First-principles data

Within GGA-PBE, Sn3Bi2 [Pn-3m] is found to have a volume of the unit cell of 390.8 Å³ and a number of atoms in the cell of 10.